First-principles data

According to r²SCAN shifted to the HSE06 gap, AgKNaPS4 in I-4, no. 82 has a direct absorption onset at α = 1 μm⁻¹ of 3.68 eV, a calculated optical absorption onset relative to Eg of 0.47 eV, a direct absorption onset at α = 10 μm⁻¹ of 4.39 eV, a direct absorption coefficient at 589 nm of 0.00 per μm and an ideal solar cell efficiency for a 0.5 μm thick absorber with direct absorption only of 1.0 %. At the GGA-PBEsol level, CuPdTi4 in Cmmm, no. 65 shows an enthalpy of formation of -0.28 eV atom⁻¹. According to r²SCAN, the (010) surface plane of Bi3O12Sr5 in P-1, no. 2 has a surface formation energy of 0.95 J m-2. At the rVV10 level, Mg5Se4Te in I-4m2 shows an enthalpy of formation of -1.18 eV atom⁻¹. At the r²SCAN level, the (102) surface of Al2SbAs in I-42d shows a surface formation energy of 0.73 J m-2. At the r²SCAN level, the (001) surface plane of Ag2B2SSe3 in C2, no. 5 (Ag-terminated, with Se beneath, from the bulk band edges) shows a surface ionisation energy of 5.02 eV. According to r²SCAN, La2SF4 in R-3m (at 300 K) has a lattice thermal conductivity of 3.0 W/mK, a lattice thermal conductivity without isotope scattering of 3.0 W/mK, a phonon thermal conductivity for a grain size of 100 nm of 2.4 W/mK, a lattice thermal diffusivity (D_lat) of 1.3 mm²/s, a heat capacity at constant volume (Cv) of 2.30 MJ/(m³ K) and a heat-capacity-weighted phonon–phonon linewidth in per cent of frequency of 4.0. According to r²SCAN, Ca4In2Ga in R-3m has an average net Bader charge per Ca atom of 1.29 e, an average net Bader charge per In atom of -2.04 e and an average net Bader charge per Ga atom of -1.10 e.